Calculated properties

Compound, Symmetry, Method, Nearest neighbours (S–S) [Å]
gamma-elemental sulfur, P2/c, r2SCAN+rVV10, 2.05